Computed values

| crystal | symmetry | method | result |
|---|---|---|---|
| BNbO$_4$ | #141 | GGA-PBEsol | standard entropy at 298.15 K 66.18 J/(mol K) |
| Ba6MgAl | I4/mmm | r2SCAN meta-GGA | distance to the convex hull 24 meV atom⁻¹; atomization energy per atom 2.25 eV per atom; density of states at the Fermi level 0.58 per eV per atom; γ$_{band}$ 10.96 mJ/(mol K²); ρ$_{calc}$ 3.44 g/cm3 |